DFT results

Task: estimate the r²SCAN result for rhombohedral niobium gallium carbide (space group R3m).
Answer: unscreened plasma energy of free electrons 4.69 eV, least unscreened plasma energy over polarisations 2.35 eV, lowest plasmon 19.55 eV, sunlight absorbed by an opaque piece 47 %, daylight through a 10 nm film 23 % and width of hyperbolic range 0.00 eV

Task: estimate the r²SCAN result for CsSbO(OH)4 (space group P-1).
Answer: r2SCAN gap without the coupling 4.26 eV

Task: estimate the r²SCAN result for CaMgP2O7 (space group P-1).
Answer: percent change of axes for 1 percent of volume (a) 0.20, percent change of axes for 1 percent of volume (b) 0.15 and percent change of axes for 1 percent of volume (c) 0.69

Task: estimate the r²SCAN+U result for monoclinic chromium(II,III) fluoride (space group C2/c).
Answer: elastic constant (C46) -0.5 GPa

Task: estimate the r²SCAN+rVV10 result for monoclinic C13H19N3O2 (space group P21).
Answer: calculated band gap 3.8 eV

Q: What does HSE06 give for the (010) facet of monoclinic Cd3CsLiO4 (space group Cm) (film thickness 5.6 Å)?
A: The calculated smallest direct gap is 2.180 eV.

Task: estimate the Boltzmann equation in r²SCAN result for hexagonal GePtZr (space group P63mc) (temperature: 300).
Answer: mean lattice thermal conductivity in r2SCAN at 300 K 6.82 W/(m K), lattice thermal conductivity in its worst direction at 300 K by the Boltzmann equation in r2SCAN 4.93 W/(m K), ratio of the best direction's lattice thermal conductivity to the worst's at 300 K by the Boltzmann equation in r2SCAN 1.57, mean width of the phonons, as a share of their frequency, at 300 K by the Boltzmann equation in r2SCAN 0.70 % and share of the lattice thermal conductivity that is tunnelling between modes at 300 K by the Boltzmann equation in r2SCAN 1.00 %

Q: What does r²SCAN give for orthorhombic Au3RhSc4 (space group Pmmm)?
A: The energy of formation is -0.9 eV per atom.

Q: What does r²SCAN give for a neutral vacant P site in monoclinic PRuS (space group P21/c) (P-rich)?
A: The defect formation energy is 3.3 eV.

Q: What does r²SCAN give for orthorhombic Ac2O4Pt (space group Cmce)?
A: The energy above hull is 32 meV/atom, the cohesive energy is 6.19 eV/atom, the density is 10.24 g/cm³ and the formation energy with spin-orbit coupling is -2.740 eV/atom.

Task: estimate the r²SCAN + spin-orbit coupling result for conduction electrons in orthorhombic germanium diselenide (space group Ibam).
Answer: highest power factor over relaxation time (300 K) 2.9 ×10¹⁰ W/(m K² s), highest power factor over relaxation time (600 K) 7.7 ×10¹⁰ W/(m K² s) and highest power factor over relaxation time (900 K) 20 ×10¹⁰ W/(m K² s)

Task: estimate the r²SCAN result for the (100) facet of α-sodium disilicate.
Answer: surface energy 0.4 J/m²

Task: estimate the PET-OMat-S (machine-learned potential) result for cubic InNi2 (space group Fd-3m).
Answer: lowest optical phonon at the zone centre (negative if imaginary) 70.45 cm⁻¹

Task: estimate the r²SCAN result for rhombohedral I6O18Rb2Zr (space group R-3).
Answer: rms displacement along one axis at 0 K (Rb) 0.053 Å, rms displacement along one axis at 0 K (Zr) 0.037 Å, rms displacement along one axis at 0 K (I) 0.037 Å and rms displacement along one axis at 0 K (O) 0.068 Å

Q: What does r²SCAN give for orthorhombic In3Sc4Sn (space group Pmma)?
A: The Curie Weiss temperature is 419 K.

Task: estimate the PET-MAD-S 1.6 (machine-learned potential) result for rhombohedral As2Cs2HgNa2 (space group R-3m) (remark: without LO-TO splitting).
Answer: top optical phonon 240 cm⁻¹

Q: What does r²SCAN+rVV10 give for rhombohedral InSnTe (space group R-3m) (at 600 kelvin)?
A: The frequency below which heat is carried (50%) is 27 cm-1 and the frequency below which heat is carried (90%) is 56 cm-1.

Task: estimate the r²SCAN result for pyrochlore yttrium pyrogermanate (space group Fd-3m).
Answer: static permittivity 17

Q: What does HSE06 give for rhombohedral Cd2InO6Ta (space group R3) (with the lattice vectors of Mn2InTaO6)?
A: The calculated smallest direct gap is 4.112 eV.

Q: What does r²SCAN give for the (010) facet of monoclinic Ag2Ba4N (space group P21/m) (film thickness 11.5 Å) (remark: doubtful: the cells may differ in a second way, such as a distortion that only some of them made, so their differences needn't come from the stated change)?
A: The distance between the film's outermost nuclei is 11.45 Å.

Task: estimate the r²SCAN result for trigonal Pt3Sc2Sn (space group P-3m1).
Answer: colour CIELAB (L*) 75, colour CIELAB (a*) 4, colour CIELAB (b*) 18 and colour CIELAB (C*) 18

Task: estimate the r²SCAN+D3(BJ) result for pyrite-type N2Si (under uniaxial strain of -2% in the [111] direction).
Answer: calculated band gap 5.8 eV

Q: What does r²SCAN give for Mg on C's site next to interstitial C in C (space group Fd-3m) (remark: Mg_C–C_i(+1) has rearranged away from the named sites)?
A: The transition level above valence band (+1/-1) is 2.50 eV.

Task: estimate the GGA-PBEsol result for monoclinic Ge3La4Sn (space group Cm) (ε_biax = -1% in the (010) plane).
Answer: volume 27 Å³ per atom